Simulation summary

[GGA-PBEsol] CdMnTe2 (Pmn21) (remark: not the ground state): unit cell volume = 258.0 Å³, number of atoms in the cell = 8, volume per atom = 32.25 Å³
[r²SCAN+rVV10] Ga1 O2 Sn1 (C2/m): unit cell volume (32 atoms) = 459.5 Å³
[r²SCAN+D4] Br3 Ga1 (P21/c): unit cell volume (Z = 4) = 522.4 Å³, volume per atom = 32.65 Å³
[GGA-PBEsol] Li3 P1 Se3 Te1 (Cm): unit cell volume (16 atoms) = 379.8 Å³
[MACE-MPA-0 (machine-learned potential)] FeSi-type OsSi (P213): unit cell volume (8 atoms) = 107.6 Å³
[r²SCAN] Ta4NbGe3 (I4/mcm): unit cell volume = 529.9 Å³, number of atoms in the cell = 32
[r²SCAN+rVV10] anti-PbCl2-type Cs2S: unit cell volume = 467.8 Å³, number of formula units Z = 4
[GFN1-xTB (tight binding)] Ag4 Br3 Cl1 (Pm-3m): unit cell volume = 195.0 Å³, number of formula units Z = 1
[GGA-PBEsol] antiperovskite Ni3CdN: unit cell volume (5 atoms) = 54.88 Å³, volume per atom = 10.98 Å³
[PBE+U] Bi1 Ni6 O12 P1 (F-43m): unit cell volume = 859.2 Å³, number of formula units Z = 4, volume per atom = 10.74 Å³
[r²SCANh] Cu15 Li1 Pb1 S32 Sn8 Zn7 (P1): unit cell volume (Z = 1) = 1299 Å³
[GGA-PBEsol] B1 Ga4 N1 P4 (Cm): unit cell volume = 325.6 Å³, number of formula units Z = 2
[r²SCAN] In1 O2 P1 (R-3m): unit cell volume (hexagonal axes, Z = 3) = 166.6 Å³
[r²SCAN+U] MnAs2O4 (P42/mbc): unit cell volume = 425.0 Å³, number of atoms in the cell = 28
[LDA] Li1 Rh2 Si2 (P4/mbm): unit cell volume (Z = 2) = 130.6 Å³
[GGA-PBE] vacancy-ordered double perovskite Cs2WCl6: unit cell volume (Z = 4) = 1181 Å³